| crystal | symmetry | method | result | measured |
|---|---|---|---|---|
| beta-Nb2N | P-31m | r2SCAN | interband contribution to ε$_{2}$ at 0.5 eV 24; interband contribution to ε$_{2}$ at 0.75 eV 21; interband contribution to ε$_{2}$ at 1 eV 25; interband contribution to ε$_{2}$ at 1.25 eV 35; interband contribution to ε$_{2}$ at 1.5 eV 37; interband contribution to ε$_{2}$ at 2 eV 26 | - |
| Ca$_{3}$B$_{2}$N$_{4}$ | C2/m | r2SCAN | enthalpy of formation -1.27 eV/atom | Ca3B2N4 (phase not stated): formation enthalpy = -1062.1 kJ/mol (298 K, oxide melt solution calorimetry) |
| RbLiZnTe$_{2}$ | I$\bar{4}$m2 | r2SCAN+rVV10 | enthalpy of formation -1.01 eV/atom | - |
| FeRuRhGa | F-43m | r2SCAN | cell volume per atom 13.3 A^3/atom | - |
| La$_{2}$Fe$_{9}$Al | Cmmm | r2SCAN | elastic constant C$_{11}$ 118 GPa; elastic constant C$_{12}$ 48.0 GPa; elastic constant C$_{13}$ 103 GPa; elastic constant C$_{22}$ 152 GPa; elastic constant C$_{23}$ 82.9 GPa; elastic constant C$_{33}$ 170 GPa | - |
| ThOsH6 | R-3m | r2SCAN | ⟨q$_{Bader}$⟩(Th) 2.39 e; ⟨q$_{Bader}$⟩(Os) 0.07 e; ⟨q$_{Bader}$⟩(H) -0.41 e | - |
| Ca$_{2}$Pd$_{5}$Cu$_{5}$ | Pmmm | r2SCAN | ⟨q$_{Bader}$⟩(Ca) 1.43 e; ⟨q$_{Bader}$⟩(Pd) -0.54 e; ⟨q$_{Bader}$⟩(Cu) -0.03 e | - |
| Ni$_{3}$CuSn$_{2}$ | P6/mmm | PBEsol | elastic stiffness coefficient c$_{33}$ 276.9 GPa; elastic stiffness coefficient c$_{44}$ 52.81 GPa; unscreened plasma energy averaged over polarisation directions 4.559 eV; in-plane Drude plasma frequency 3.175 eV; free-carrier plasma energy in the c direction 6.494 eV; orientationally averaged ρλ figure of merit 15.23 10⁻¹⁶ Ω m² | - |